r²SCAN+rVV10 run on C22H18Cu4I4N4S2 (P-1, No. 2) finished: mean Bader basin volume (N) = 14.2 Å³, mean Bader basin volume (H) = 6.8 Å³, mean Bader basin volume (Cu) = 13.8 Å³, mean Bader basin volume (C) = 10.3 Å³, mean Bader basin volume (S) = 21.7 Å³, mean Bader basin volume (I) = 43.4 Å³
r²SCAN+rVV10 run on ZrTe2 (P63mc) finished: mean Bader basin volume (Zr) = 15.0 Å³, mean Bader basin volume (Te) = 40.0 Å³
DFT-r2SCAN run on AlW4S8 (F-43m) finished: mean Bader basin volume (Al) = 5.5 Å³, mean Bader basin volume (W) = 13.2 Å³, mean Bader basin volume (S) = 21.7 Å³
r²SCAN+U+rVV10 run on CdI2-type NiO2 finished: mean Bader basin volume (Ni) = 6.7 Å³, mean Bader basin volume (O) = 11.1 Å³